{"compound": "Mn3Si", "space_group": "Pmmn", "method": "HISS", "net moment [μB per formula unit]": 7.03}
{"compound": "BaHfTe3", "space_group": "P63/mmc", "method": "r2SCAN+rVV10", "magnetic moment [μB per formula unit]": 0.00}
{"compound": "kesterite-type ZnCu2SiS4", "method": "HSE06", "net magnetic moment [μB per formula unit]": 0.00}
{"compound": "RuNiUSi2", "space_group": "No. 129", "method": "r2SCAN", "net moment [μB/formula unit]": 0.00}
{"compound": "Mn2Li2NiO6", "space_group": "No. 146", "method": "PBEsol", "remark": "another spin order may be lower", "magnetic moment per formula unit [μB]": 2.00}
{"compound": "CsFeF5", "space_group": "P4/mmm", "method": "r2SCAN+U", "net moment [μB per formula unit]": 0.00}
{"compound": "Ti3VCo4", "space_group": "P4/mmm", "method": "PBEsol", "magnetic moment per formula unit [μB]": 4.31}
{"compound": "ZrAg7F15", "space_group": "No. 160", "method": "r2SCAN", "remark": "the magnetic order is undecided", "magnetic moment per formula unit [μB]": 4.00}